Calculated properties

Within r2SCAN, Mo6Sr8O21 (P1) is found to have a bulk modulus B0 of 145 GPa.
Bi7O20S3 (P1) was studied in r2SCAN, where its bulk modulus B0 equals 101 GPa.